[HSE06] NbRuTi (space group I4mm): Debye temperature from elastic wave velocities = 488.3 K
[PBEsol] L12 Ni3Ti: Debye temperature from elastic wave velocities = 538.9 K